First-principles data

r2SCAN meta-GGA run on MgBe2Te3 (Cc) finished: conventional cell volume = 624.7 Å³, number of atoms in the cell = 24, volume per atom = 26.03 Å³
DFT (PBE) run on BaSrIrAg (Pmmn) finished: conventional cell volume (Z = 2) = 248.4 Å³, volume per atom = 31.05 Å³
r2SCAN meta-GGA run on SrB2S4 (P21/c) finished: conventional cell volume = 531.7 Å³, number of atoms in the cell = 28
r2SCAN meta-GGA run on Rb4Ba4TiNb2WO15(O2) (P1) finished: conventional cell volume = 533.9 Å³, number of atoms in the cell = 29
DFT (PBE) run on EuCrReB6 (Imm2) finished: conventional cell volume (18 atoms) = 176.2 Å³
r2SCAN meta-GGA run on HfFeP (Pnma) finished: conventional cell volume = 163.1 Å³, number of formula units Z = 4
MS-B86bl run on Mn4AlC (I422) finished: conventional cell volume (12 atoms) = 118.8 Å³, volume per atom = 9.899 Å³
DFT (PBEsol) run on CsCl-type ScRu finished: conventional cell volume = 31.83 Å³, number of atoms in the cell = 2, volume per atom = 15.92 Å³
r2SCAN meta-GGA run on Lu2Zn4HfO4S5 (C222) finished: conventional cell volume = 1121 Å³, number of formula units Z = 4, volume per atom = 17.52 Å³
DFT (PBEsol) run on MgMn6Sn6 (P6/mmm) finished: conventional cell volume = 219.0 Å³, number of atoms in the cell = 13, volume per atom = 16.84 Å³
r²SCAN+rVV10 run on LiCeBi2 (P4/nmm) finished: conventional cell volume = 220.6 Å³, number of atoms in the cell = 8, volume per atom = 27.57 Å³
r2SCAN meta-GGA run on Hf2TiCo4NiB2 (P4/mbm) finished: conventional cell volume (20 atoms) = 235.4 Å³
r2SCAN meta-GGA run on GaAl2AsSb2 (Imm2) finished: conventional cell volume = 325.0 Å³, number of formula units Z = 2
HSE06+D3 run on AgAlSi2P4 (I-42m) finished: conventional cell volume (Z = 2) = 301.8 Å³
PET-MAD-S 1.6 (machine-learned potential) run on Mo3Rh2Cu3 (Amm2) (remark: doubtful: it relaxed to a cell whose proportions differ from the given one's by over 8%) finished: conventional cell volume (Z = 2) = 221.1 Å³, volume per atom = 13.82 Å³
DFT (PBEsol) run on Ag2ZnGa2 (P-3m1) finished: conventional cell volume (Z = 1) = 87.86 Å³